1. CuBa2O2Br in R-3m: r²SCAN+rVV10 cell volume V (hexagonal axes, Z = 3) 462.1 Å³